Simulation summary

crystal & space group & theory & remark & magnetic moment per formula unit [μB] \\
\hline
rhombohedral Co$_3$PtCu$_3$ & R3m & AM05 & another spin order may be lower & 5.07 \\
orthorhombic Au$_2$InAlSe$_4$ & I222 & r2SCAN+rVV10 & - & 0.00 \\